Simulation summary

| Formula | Symmetry | Functional | Volume-normalised absorption cross-section of a small spherical particle in water over 400–700 nm [μm²/μm³] | Volume-normalised absorption cross-section of a small spherical particle in water over 700–1350 nm [μm²/μm³] |
|---|---|---|---|---|
| Rh<sub>5</sub>Y<sub>6</sub>Zn | #71 | r2SCAN | 24 | 6.1 |
| In<sub>3</sub>IrRh<sub>2</sub> | #65 | r2SCAN | 18 | 7.3 |
| Te<sub>3</sub>YZr | #12 | r²SCAN+rVV10 | 14 | 8.1 |
| Br<sub>6</sub>Cs<sub>2</sub>HgTe | #225 | r²SCAN+rVV10 | 35 | 9.1 |
| CaRh<sub>8</sub>Y<sub>3</sub> | #160 | r2SCAN | 14 | 2.7 |
| FeMn | #129 | r2SCAN | 16 | 4.4 |
| BNNb<sub>2</sub> | #63 | r2SCAN | 12 | 5.7 |
| Cd<sub>2</sub>Er | #191 | r2SCAN | 22 | 6.4 |
| B<sub>2</sub>NiPt<sub>3</sub> | #6 | r2SCAN | 14 | 6.2 |
| Ag2ZnGa6 | C2/m | r2SCAN | 5.5 | 1.8 |
| Ba<sub>4</sub>InZn<sub>3</sub> | #139 | r2SCAN | 36 | 7.5 |
| Al<sub>6</sub>AuBa<sub>2</sub>Si<sub>4</sub> | #166 | r2SCAN | 9.2 | 5.1 |
| AgBHf | #164 | r2SCAN | 23 | 4.3 |
| Rh<sub>5</sub>VZn<sub>4</sub> | #123 | r2SCAN | 14 | 5.4 |
| CrMgZn<sub>4</sub> | #216 | r2SCAN | 9.9 | 4.6 |
| CuRuY | #63 | r2SCAN | 14 | 4.5 |
| La2Ni3PdSn4 | P-4m2 | r2SCAN | 20 | 8.0 |
| TiV2W | Fm-3m | r2SCAN | 11 | 5.6 |
| Ti5Ni4P4 | I4/m | r2SCAN | 14 | 5.7 |
| RhPtAs | F-43m | r2SCAN | 16 | 5.0 |
| Sc3RhZn8 | R3m | r2SCAN | 16 | 5.2 |
| Ga<sub>2</sub>PdPt<sub>9</sub> | #123 | r2SCAN | 14 | 3.7 |
| CuMg<sub>5</sub>Zn | #123 | r2SCAN | 8.9 | 3.5 |
| CsRbPo4 | P4/mmm | r²SCAN+rVV10 | 61 | 0.39 |
| Rh2TaGe | I4/mmm | r2SCAN | 9.3 | 4.3 |
| GeP<sub>4</sub>Si<sub>2</sub> | #111 | r2SCAN | 3.3 | 0.93 |
| CaNi<sub>4</sub>Si<sub>2</sub> | #140 | r2SCAN | 23 | 6.3 |
| Ag<sub>5</sub>LaSe<sub>4</sub> | #71 | r2SCAN | 6.1 | 2.3 |
| Ca5Pd4 | C2/m | r2SCAN | 31 | 6.5 |
| YCBr | C2/m | r²SCAN+rVV10 | 22 | 15 |
| Fe5Rh | Cmmm | r2SCAN | 14 | 4.9 |
| Au<sub>3</sub>LaSr<sub>2</sub> | #65 | r2SCAN | 36 | 7.7 |